Simulation summary

We ran DFT (r2SCAN) on MgCu2ZnGa2 (P-3m1) and found that its unit cell volume is 89.06 Å³ and its number of atoms in the cell is 6.

We ran PET-OMAD-S (machine-learned potential) on hexagonal Al4As2S3 (P-6m2) and found that its cell volume V (9 atoms) is 175.8 Å³.

We ran PBE+D3(BJ) on monoclinic HfTiS2Se2 (Pm) and found that its volume of the unit cell is 126.9 Å³, its number of formula units Z is 1 and its volume per atom is 21.15 Å³.

We ran PBE+D3(BJ) on monoclinic AsPS3 (P21/c) and found that its unit-cell volume (Z = 4) is 433.8 Å³.

When LaY3P4 (Cmmm) is calculated with DFT (r2SCAN), the unit cell volume (16 atoms) is 387.0 Å³.

When triclinic Cs8Hf2Zr2Ti11GeO35Te (P1) is calculated with DFT (r2SCAN), the unit cell volume (60 atoms) is 1087 Å³.

When GaAlSb2 (P3m1) is calculated with DFT-PBE, the volume of the unit cell (8 atoms) is 241.0 Å³ and the volume per atom is 30.12 Å³.

When monoclinic LiAg2F6 (Pc) is calculated with DFT (r2SCAN), the volume of the unit cell (18 atoms) is 236.5 Å³.

We ran PET-MAD-S 1.6+D3(BJ) (machine-learned potential) on tetragonal Rb2ZrCl4Br2 (I4/m) and found that its unit cell volume (Z = 2) is 544.7 Å³.

When tetragonal CaInPd2 (P4/mmm) is calculated with TPSS, the conventional cell volume is 75.63 Å³ and the number of atoms in the cell is 4.

When monoclinic Zr2Nb2Ge3 (C2/m) is calculated with SevenNet-0 (machine-learned potential), the unit-cell volume (14 atoms) is 258.8 Å³.

We ran DFT (r2SCAN) on tetragonal TmMn4Al8 (I4/mmm) and found that its conventional cell volume (Z = 2) is 397.8 Å³ and its volume per atom is 15.30 Å³.

When monoclinic Li2HgSiS3Se (Cm) is calculated with DFT (LDA), the unit cell volume (16 atoms) is 321.9 Å³.

We ran DFT-PBEsol on tetragonal Ba2LaNdN2 (P4mm) and found that its unit cell volume is 189.4 Å³, its number of atoms in the cell is 6 and its volume per atom is 31.57 Å³.

We ran DFT-PBE on InF (Fm-3m) and found that its volume of the unit cell (8 atoms) is 174.1 Å³.

When Lu6TaO12 (R-3) is calculated with MACE-MPA-0 (machine-learned potential), the volume of the unit cell (hexagonal axes) is 733.3 Å³, the number of formula units Z is 3 and the volume per atom is 12.86 Å³.